We ran r2SCAN+rVV10 on thallium actinium tin chloride (TlAcSnCl6) (P4_2nm, #102) and found that its mean atomic volume is 35.3 Å³ per atom. We ran PET-OMAD-S (machine-learned potential) on niobium titanium carbide (Nb2Ti3C5) (C2/m, #12) and found that its mean atomic volume is 10.4 Å³ per atom.